First-principles data

According to r²SCAN, Cr2KLuO8 in P-3m1 has a unit cell volume (Z = 1) of 204.2 Å³ and a volume per atom of 17.02 Å³.